According to LDA, rock salt scandium monoselenide has a volume of the unit cell of 152.6 Å³ and a number of atoms in the cell of 8.
According to r2SCAN, Li4NbO5 [P-1] has a unit cell volume of 185.4 Å³, a number of formula units Z of 2 and a volume per atom of 9.270 Å³.
According to revPBE, Sr3MgNb2O9 [P-3m1] has a volume of the conventional unit cell (Z = 1) of 201.4 Å³ and a volume per atom of 13.42 Å³.
At the LDA level, C4MgN8Zn3 [R-3m, #166] shows a cell volume (hexagonal axes) of 489.6 Å³ and a number of atoms in the cell of 48.
At the vdW-DF3-opt1 level, Hf3NZr [Pm-3m, #221] shows a unit cell volume of 89.21 Å³ and a number of formula units Z of 1.
At the PBE level, AlAs6Ga5 [P31m, #157] shows a unit-cell volume (Z = 1) of 283.9 Å³ and a volume per atom of 23.66 Å³.
At the r2SCAN level, Pb2TiSnO6 [P4mm] shows a volume of the conventional unit cell (Z = 1) of 131.0 Å³.
According to LDA, NbAs (niobium arsenide) [P-6m2, #187] has a volume of the unit cell (Z = 1) of 33.77 Å³.
At the PET-OMAD-S (machine-learned potential) level, beta-diplatinum silicide shows a unit cell volume (9 atoms) of 128.9 Å³.
According to PBEsol, Al4As3P [Pc, #7] has a unit cell volume of 356.4 Å³ and a number of formula units Z of 2.
According to rMS-RPBEl, AlScIn2N4 [Cmmm] has a cell volume V of 185.1 Å³, a number of atoms in the cell of 16 and a volume per atom of 11.57 Å³.
At the SOGGA11 level, As2Ba3Cu2O2Sr [Pm, #6] shows a cell volume V of 251.0 Å³, a number of atoms in the cell of 10 and a volume per atom of 25.10 Å³.
At the r2SCAN level, Co2LaSb2 [I4/mmm, #139] shows a unit cell volume (Z = 2) of 205.5 Å³.
According to r2SCAN, CrPd3 [I4/mmm] has a unit cell volume (16 atoms) of 236.0 Å³.
According to PBE+U, ScCrWO6 [P321] has a conventional cell volume (27 atoms) of 310.2 Å³ and a volume per atom of 11.49 Å³.
According to PET-OMat-S (machine-learned potential), C2O6RbSm [C2/c, #15] has a volume of the unit cell of 586.4 Å³ and a number of atoms in the cell of 40.